MnCo (space group P-6m2, hexagonal)
functional: MEAM (force field)
unit cell volume: 22.98 Å³
number of atoms in the cell: 2

MgCdSe2 (space group Pmn21)
functional: B3PW91
unit cell volume (8 atoms): 206.1 Å³

B15PN16 (space group P63mc, hexagonal)
functional: HSE06+D3
unit cell volume (Z = 2): 640.0 Å³

MoRu3 (space group Pmm2, orthorhombic)
functional: MACE-MPA-0 (machine-learned potential)
unit cell volume (Z = 1): 57.74 Å³

α′-digallium trisulfide (space group Cc, monoclinic)
functional: HSE06+D3
unit cell volume (Z = 4): 416.8 Å³

NbW2B6 (space group R-3m, rhombohedral)
functional: PET-OMat-S (machine-learned potential)
unit cell volume (hexagonal axes, Z = 3): 244.0 Å³

zinc-blende scandium(III) nitride (space group F-43m, cubic)
functional: optB86b-vdW
unit cell volume: 115.5 Å³
number of atoms in the cell: 8
volume per atom: 14.43 Å³

WSnS2Te2 (space group Cm, monoclinic)
functional: r2SCAN+rVV10
unit cell volume (Z = 2): 301.1 Å³